Calculated properties

Sr₄Mg₄GaSiSn₂ [Pm, no. 6] by hybrid DFT (HSE06) => unit cell volume (Z = 1) 344.0 Å³
Ba₂CaSe₂F₂ [P-4m2, no. 115] by DFT-PBEsol => unit cell volume 182.2 Å³, number of formula units Z 1
Ni3Fe [R-3m] by DFT-PBE => unit cell volume (hexagonal axes) 133.2 Å³, number of atoms in the cell 12
Cd₂SeS [P-4m2, no. 115] by DFT (r2SCAN) => unit cell volume 108.5 Å³, number of formula units Z 1, volume per atom 27.14 Å³
Mg₂CdZn₃O₆ [Pm, no. 6] by MACE-MPA-0 (machine-learned potential) => unit cell volume (12 atoms) 127.0 Å³
Na₃PS₄ [Pmn2₁, no. 31] by hybrid DFT (HSE06) => unit cell volume 417.1 Å³, number of formula units Z 2, volume per atom 26.07 Å³
ordered Si₀.₅Sn₀.₅ [C222, no. 21] by DFT (r2SCAN) => unit cell volume (32 atoms) 691.1 Å³
GaSb-I by BLYP => unit cell volume (8 atoms) 257.0 Å³, volume per atom 32.13 Å³
Al4P2AsSb [Amm2] by PBEsol+D3(BJ) => unit cell volume 359.9 Å³, number of formula units Z 2
theta-Ni₂Si [P6₃/mmc, no. 194] by DFT-PBEsol => unit cell volume (Z = 2) 63.72 Å³
PbI₂ [Ibam, no. 72] by HSE06+D3 => unit cell volume 468.2 Å³, number of formula units Z 4, volume per atom 39.02 Å³
Na2Be4(B2O5)(BO3)2 [P1] by RPBE => unit cell volume (168 atoms) 1717 Å³, volume per atom 10.22 Å³
YB₄ [P4/mbm, no. 127] by DFT-PBEsol => unit cell volume (20 atoms) 199.0 Å³, volume per atom 9.950 Å³
PbCuCrS₃ [Pnma, no. 62] by r²SCAN+rVV10 => unit cell volume 449.8 Å³, number of formula units Z 4
TiSb2 [I4/mcm] by DFT (r2SCAN) => unit cell volume (Z = 4) 260.2 Å³
BaSiC [F-43m, no. 216] by DFT (r2SCAN) => unit cell volume 1175 Å³, number of atoms in the cell 48